NbAsPCl13 (Cmc2_1, orthorhombic); r2SCAN+rVV10; electron effective mass: 43.00 m_e
Ag3Zn8Ga2 (R-3m, rhombohedral); r2SCAN meta-GGA; reflectance (450 nm): 76 %; reflectance (550 nm): 77 %; reflectance (633 nm): 76 %; reflectance (650 nm): 76 %
La2Cu2As3O (P2_1/m, monoclinic); r2SCAN meta-GGA; elastic constant (C11): 140 GPa; elastic constant (C12): 39.6 GPa; elastic constant (C13): 75.4 GPa; elastic constant (C22): 147 GPa; elastic constant (C23): 76.3 GPa; elastic constant (C33): 87.3 GPa
Y3Co2Si7 (Amm2); r2SCAN meta-GGA; electrons per atom (filled shells, Y 4d): 2.4; band centre from the Fermi level (filled shells, Y 4d): -3.03 eV; electrons per atom (filled shells, Co 3d): 8.1; band centre from the Fermi level (filled shells, Co 3d): -2.23 eV; electrons per atom (filled shells, Si 3p): 2.8; band centre from the Fermi level (filled shells, Si 3p): -3.68 eV
MnPt3 (I4/mmm, tetragonal); r2SCAN meta-GGA; states at the Fermi level: 0.63 per eV per atom
V2MoAl (P4_2/mmc, tetragonal); r2SCAN meta-GGA; formation energy: -0.20 eV/atom
La3AgGeS7 (P63), at 600 K; r2SCAN meta-GGA; lattice thermal conductivity: 1.1 W/(m K); isotopically pure lattice thermal conductivity: 1.1 W/(m K); lattice thermal conductivity in 100 nm grains: 0.96 W/(m K); lattice thermal diffusivity: 0.65 mm²/s; isochoric heat capacity: 1.73 MJ/(m³ K); heat capacity weighted anharmonic linewidth percent of frequency: 4.2
TaFeCo (Imma, orthorhombic); r2SCAN meta-GGA; calculated band gap: 0.00 eV
Ni2CrS4 (Imma, orthorhombic); r2SCAN meta-GGA; mean voltage with Li down to 0.05 V: 1.66 V; capacity for Li down to 0.05 V: 720 mAh/g; change of volume with Li down to 0.05 V: 95 %
BaGa(BO3)F2 (P6_3/m, hexagonal), Si substitutional on Ga; r2SCAN with HSE06 band edges; unpaired electrons (charge +1): 0.00; unpaired electrons (charge 0): 1; unpaired electrons (charge -1): 0.00
CoPdTeO6 (P-31c), at 600 K; r2SCAN+U; lattice thermal conductivity: 6.4 W/(m K); isotopically pure lattice thermal conductivity: 6.4 W/(m K); lattice thermal conductivity in 100 nm grains: 4.7 W/(m K); lattice thermal diffusivity: 1.9 mm²/s; isochoric heat capacity: 3.40 MJ/(m³ K); heat capacity weighted anharmonic linewidth percent of frequency: 1.7
K2HgNpO6 (C2/m, monoclinic); r2SCAN meta-GGA; magnetisation: 0.057 T; spin polarisation at Fermi level: 39 %
Sc3Zn7Ga4 (C2/m, monoclinic); r2SCAN meta-GGA; reflectance (450 nm): 56 %; reflectance (550 nm): 58 %; reflectance (633 nm): 58 %; reflectance (650 nm): 59 %
Sn2Se3Te (P3m1); r2SCAN+rVV10; density: 6.155 g/cm³; mean distance to the nearest neighbour: 2.833 Å; lattice constant a: 3.892 Å; lattice constant c: 12.38 Å; mean distance from the Sn site to its 6 nearest neighbours: 2.929 Å
BaCaPdAg (R3m, rhombohedral); r2SCAN meta-GGA; states at the Fermi level: 0.45 per eV per atom
BaNb2V2O11 (R-3m, rhombohedral); HSE06 hybrid DFT; calculated least direct gap: 3.58 eV; calculated band gap with spin-orbit coupling: 3.54 eV
NiO2F2 (P-1, triclinic), +2.4% strain along [010], no Poisson relaxation; vdW-DF; energy relative to the unstrained cell: 1.602 meV/atom; uniaxial stress, positive in tension: 2.012 GPa
SrFeO2Cl (C2/m), (100) surface, 9.5 Å film; DFT (PBEsol) (remark: not the ground state); density of states within about 0.2 eV of the Fermi level: 0.464 states/eV per atom; spin polarisation near the Fermi level: -58.03 %; largest spin moment on one atom: 3.007 μB
Fe3Ir (R-3m, rhombohedral); r2SCAN+rVV10; density of states within about 0.4 eV of the Fermi level: 0.471 states/eV per atom; spin polarisation near the Fermi level: -23.36 %; largest spin moment on one atom: 2.993 μB
EuZrAs2 (R-3m, rhombohedral); r2SCAN meta-GGA; resistivity times mean free path along worst axis: 97.7 ×10⁻¹⁶ Ω m²
Sr3Mn4Ge4 (I-43m, cubic); r2SCAN meta-GGA; mean Bader basin volume (Sr): 20.4 Å³; mean Bader basin volume (Mn): 15.4 Å³; mean Bader basin volume (Ge): 31.5 Å³
SrCu2Al (P6_3/mmc, hexagonal); r2SCAN meta-GGA; resistivity times mean free path along worst axis: 40.9 ×10⁻¹⁶ Ω m²
Sr3La3YTe8 (R-3m, rhombohedral); r2SCAN+rVV10; permittivity at 633 nm (ε1): 5.2; permittivity at 633 nm (ε2): 0.45
Ba6Pd2Pt (Pnnm, orthorhombic); r2SCAN meta-GGA; states at Fermi level with spin-orbit coupling: 0.42 per eV per atom
Li2AuGa (F-43m, cubic); r2SCAN meta-GGA; mean Bader charge (Li): 0.85 e; mean Bader charge (Au): -1.62 e; mean Bader charge (Ga): -0.09 e
Mg2NiZn (Imm2); r2SCAN meta-GGA; interband ε2 (0.5 eV): 51; interband ε2 (0.75 eV): 27; interband ε2 (1 eV): 23; interband ε2 (1.25 eV): 17; interband ε2 (1.5 eV): 20; interband ε2 (2 eV): 24
LaW2SiGeC (P4mm, tetragonal), lattice parameters set to LaCr2SiGeC values; DFT (PBEsol); bulk modulus: 300 GPa
Be4Si3BC3N (R3m, rhombohedral); r2SCAN meta-GGA; formation energy: -0.38 eV/atom
ScMoO4 (Pbcn, orthorhombic), at a temperature of 600 K; r2SCAN+U; lattice thermal conductivity: 3.6 W/(m K); isotopically pure lattice thermal conductivity: 3.6 W/(m K); lattice thermal conductivity in 100 nm grains: 3.1 W/(m K); lattice thermal diffusivity: 1.1 mm²/s; isochoric heat capacity: 3.32 MJ/(m³ K); heat capacity weighted anharmonic linewidth percent of frequency: 5.1
Y2S3 (P21/m); DFT (PBEsol); bulk modulus: 64 GPa
LaMnCrO6 (P-31c); r2SCAN+U; energy above hull: 67 meV/atom; density: 5.17 g/cm³
SrAuZn2Sn (I4mm); r2SCAN meta-GGA; states at Fermi level with spin-orbit coupling: 0.32 per eV per atom